* orthorhombic Hf3ZrTi4Al6 (space group Imm2): r2SCAN conventional cell volume 493.9 Å³, number of formula units Z 2
* monoclinic MnFeF6 (space group C2): r2SCAN+U conventional cell volume (Z = 8) 806.4 Å³
* V4C2SnPb (space group P-6m2): HSE06 conventional cell volume (Z = 1) 109.5 Å³, volume per atom 13.69 Å³
* VSn2PtTe8 (space group P-3m1): r2SCAN+rVV10 conventional cell volume (12 atoms) 346.5 Å³, volume per atom 28.87 Å³
* rhombohedral MoAg2 (space group R-3m): HSE06 conventional cell volume (hexagonal axes, Z = 3) 149.1 Å³, volume per atom 16.57 Å³
* NbMoSi4 (space group P4/mmm): r2SCAN conventional cell volume (Z = 1) 83.82 Å³, volume per atom 13.97 Å³
* tetragonal Ag2Au (space group I4/mmm): PBEsol conventional cell volume 100.4 Å³, number of formula units Z 2, volume per atom 16.73 Å³
* cubic TaCo (space group Pm-3m): PBEsol (remark: not the ground state) conventional cell volume 28.02 Å³, number of atoms in the cell 2
* hexagonal SrGa2Sn3 (space group P6522): r2SCAN conventional cell volume (Z = 6) 1049 Å³
* hexagonal Hf6CoSe2 (space group P-62m): rVV10 conventional cell volume 173.2 Å³, number of atoms in the cell 9, volume per atom 19.25 Å³
* GaAl3As2Sb2 (space group Cm): vdW-DF2 conventional cell volume 458.2 Å³, number of formula units Z 2
* cubic Na3TeF (space group Pm-3m): PBEsol conventional cell volume 102.1 Å³, number of formula units Z 1
* Ru2MnGe (space group Fm-3m): r2SCAN0 conventional cell volume 212.2 Å³, number of atoms in the cell 16
* monoclinic NbW2Pt2Si6 (space group Cm): HSE06 conventional cell volume 316.9 Å³, number of formula units Z 2
* B2 TiAu (space group Pm-3m): PBE conventional cell volume (Z = 1) 34.66 Å³
* tetragonal Lu2PdAg (space group P4/mmm): rev-vdW-DF2 conventional cell volume 83.87 Å³, number of formula units Z 1
* SnO2 (space group I-42d): PBEsol conventional cell volume (12 atoms) 263.7 Å³
* trigonal WNbAlC (space group P-3m1): LDA conventional cell volume (8 atoms) 107.8 Å³, volume per atom 13.48 Å³
* tetragonal Zr3CN2 (space group I4/mmm): r2SCAN conventional cell volume 148.8 Å³, number of formula units Z 2
* tetragonal Fe2Co13 (space group I4/mmm): r2SCAN conventional cell volume (Z = 2) 332.7 Å³
* Ba2Zr2SeS5 (space group Pmc21): r2SCAN+rVV10 conventional cell volume 508.8 Å³, number of atoms in the cell 20
* monoclinic LaTaO4 (space group P2/c): r2SCAN conventional cell volume (12 atoms) 165.7 Å³
* monoclinic GeSiAs2O (space group Cc): PBEsol conventional cell volume 408.0 Å³, number of atoms in the cell 20
* NbWRuNi5 (space group Pmm2): r2SCAN conventional cell volume 98.71 Å³, number of atoms in the cell 8